In4C4PH12ClF12 (Cm, #8) | r2SCAN | shear modulus μ 23 GPa | elastic modulus (E) 62 GPa